Simulation summary

We ran MACE-MPA-0 (machine-learned potential) on Ti3S [R-3c] and found that its E_form is -0.59 eV per atom.